DFT results

## La3Ge2Si (#63), (021) face
r²SCAN results
r2SCAN-calculated energy of nondissociative adsorption of N2: -0.89 eV

## La2GeSi (#11), (001) face
r²SCAN results
r2SCAN-calculated energy of nondissociative adsorption of N2: -1.04 eV